With G₀W₀@r²SCAN (with r²SCAN's spin-orbit coupling added), we obtain for SnZrSe3 (Pnma) a computed direct QP gap (G₀W₀+SOC) of 1.56 eV and a computed direct QP gap minus fundamental QP gap (G_0W_0, SOC included) of 0.00 eV.